r2SCAN shifted to the HSE06 gap run on HfFeIrAl (space group F-43m) finished: α_dir(589 nm) = 28 per μm, limiting efficiency of a 0.5-micrometre-thick solar cell based on the direct absorption spectrum = 31.0 %
r2SCAN+rVV10 shifted to the HSE06 gap run on Cs₂SnGeBr₆ (space group Fm-3m) finished: α_dir(589 nm) = 14 per μm, limiting efficiency of a 0.5-micrometre-thick solar cell based on the direct absorption spectrum = 24.3 %